Simulation summary

| Crystal | Space group | System | Method | Remark | Result | lab value |
|---|---|---|---|---|---|---|
| Rh$_{3}$In | I4/mmm | lattice fixed to that of Pd$_{3}$In | DFT (PBEsol) | - | basal-plane ρ$_{e}$-ph at 300 K 55.51 uOhm cm; phonon-limited electrical resistivity ρ$_{c}$ at 300 K 85.23 uOhm cm; total EPC strength λ 0.352; electronic mean free path at T = 300 K 3.896 nm | - |
| BaZn$_{2}$GaSn | I4mm | - | r2SCAN meta-GGA | - | basal-plane ρ$_{e}$-ph at 300 K 25.68 uOhm cm; phonon-limited electrical resistivity ρ$_{c}$ at 300 K 34.55 uOhm cm; total EPC strength λ 0.522; electronic mean free path at T = 300 K 7.234 nm | - |
| Sc$_{4}$IrPd$_{3}$ | P4/mmm | - | r2SCAN meta-GGA | doubtful | basal-plane ρ$_{e}$-ph at 300 K 12.45 uOhm cm | - |
| SrPdAlSi2 | I-4m2 | - | r2SCAN meta-GGA | - | basal-plane ρ$_{e}$-ph at 300 K 18.73 uOhm cm; phonon-limited electrical resistivity ρ$_{c}$ at 300 K 28.95 uOhm cm; total EPC strength λ 0.423; electronic mean free path at T = 300 K 10.21 nm | - |
| CaScSb | P4/nmm | - | r2SCAN meta-GGA | doubtful | basal-plane ρ$_{e}$-ph at 300 K 86.13 uOhm cm; phonon-limited electrical resistivity ρ$_{c}$ at 300 K 90.50 uOhm cm; total EPC strength λ 0.298; electronic mean free path at T = 300 K 5.152 nm | - |
| hcp Rh | P63/mmc | at 4 GPa | DFT (PBEsol) | - | basal-plane ρ$_{e}$-ph at 300 K 8.743 uOhm cm; phonon-limited electrical resistivity ρ$_{c}$ at 300 K 5.712 uOhm cm; total EPC strength λ 0.454; electronic mean free path at T = 300 K 5.723 nm | Rh (Fm-3m) at ambient pressure: resistivity = 4.51 μΩ cm (annealed), resistivity = 4.5 μΩ cm (electrical conductivity), electron–phonon coupling constant = 0.27 (empirical, from tunnelling, Tc and specific heat) |
| LaAgGa$_{2}$Al | I-4m2 | - | r2SCAN meta-GGA | - | basal-plane ρ$_{e}$-ph at 300 K 15.81 uOhm cm; phonon-limited electrical resistivity ρ$_{c}$ at 300 K 30.15 uOhm cm; total EPC strength λ 0.274; electronic mean free path at T = 300 K 13.29 nm | - |
| TaNb$_{3}$C$_{3}$ | R3m | - | r2SCAN meta-GGA | doubtful | basal-plane ρ$_{e}$-ph at 300 K 81.33 uOhm cm; phonon-limited electrical resistivity ρ$_{c}$ at 300 K 129.5 uOhm cm; total EPC strength λ 0.468; electronic mean free path at T = 300 K 5.389 nm | - |